- Sc5RhIn4 (P4/mmm): DFT-r2SCAN interband ε_2 averaged over 800–2500 nm 26
- Zr4AlAs (P4/mcc): DFT-r2SCAN interband ε_2 averaged over 800–2500 nm 36
- Pd5Au2Al (I4/mmm): DFT-r2SCAN interband ε_2 averaged over 800–2500 nm 54
- Zr2Pd3Cu4 (C2/m): DFT-r2SCAN interband ε_2 averaged over 800–2500 nm 28